monoclinic Cd<sub>2</sub>Ge<sub>3</sub>O<sub>8</sub> [C2/m, no. 12], +2.4% uniaxial strain along [100], other dimensions held | r2SCAN (remark: doubtful) | hole mass (harmonic mean over directions): 1.888 m_e
hexagonal Ba<sub>3</sub>As<sub>2</sub>Sb [P-62m, no. 189] | rMS-RPBEl | hole mass (harmonic mean over directions): 0.718 m_e
triclinic C<sub>18</sub>H<sub>14</sub>O<sub>2</sub>Se<sub>2</sub> [P-1, no. 2], +1.5% biaxial strain in the (010) plane, other dimensions held | HSE06+D3(BJ) (remark: doubtful) | hole mass (harmonic mean over directions): 1.605 m_e
triclinic In<sub>3</sub>GaS<sub>6</sub> [P1, no. 1] | TASK (remark: doubtful) | hole mass (harmonic mean over directions): 1.190 m_e